| formula | symmetry | case | experiment | functional | result |
|---|---|---|---|---|---|
| CaNp(PO$_{4}$)$_{2}$ | No. 5 | - | - | r²SCAN+U | electric field gradient (EFG) V$_{zz}$ at calcium nuclei -3.67 ×10²¹ V/m²; Ca quadrupolar asymmetry parameter η$_{Q}$ 0.29; Ca quadrupolar coupling magnitude 3.62 MHz; highest zero-field quadrupole resonance frequency of the Ca nuclei 0.770 MHz; electric field gradient (EFG) V$_{zz}$ at phosphorus nuclei -3.01 ×10²¹ V/m²; P quadrupolar asymmetry parameter η$_{Q}$ 0.69 |
| WC-type tantalum mononitride | - | without spin polarization | TaN (hexagonal, P-62m): cohesive energy = 7.8 eV per atom (atomization enthalpy at 298 K, thermochemical cycle); TaN (phase not stated): density = 14.4 g/cm³ | DFT (r2SCAN) | mass density 15.03 g/cm3; cohesive energy 7.71 eV per atom; electronic DOS g(E$_{F}$) 0.027 per eV per atom |
| HfIr$_{2}$Cu | No. 123 | - | - | DFT (r2SCAN) | calculated bandgap 0.0 eV |
| Mo$_{7}$N$_{24}$ | No. 229 | - | - | DFT (r2SCAN) | B$_{0}$ 86 GPa |
| RbTmO$_{2}$ | No. 166 | - | - | DFT (r2SCAN) | centroid of the Rb-projected phonon DOS 103 cm-1; centroid of the Tm-projected phonon DOS 139 cm-1; centroid of the O-projected phonon DOS 371 cm-1 |
| C$_{6}$Br$_{6}$ | No. 14 | biaxially strained by -0.75% in the (100) plane | - | rVV10 | directional harmonic mean hole mass ⟨1/m$_{h}$*⟩⁻¹ 1.875 mₑ |
| Zr$_{2}$Au | No. 139 | (101) surface, terminated by Au over Zr | - | DFT (r2SCAN) | vacuum work function 4.2 eV |
| Rh3CuB2 (rhodium copper boride) | #72 | - | - | DFT (r2SCAN) | real part of the dielectric function at 633 nm -3.4; imaginary part of the dielectric function at 633 nm 18 |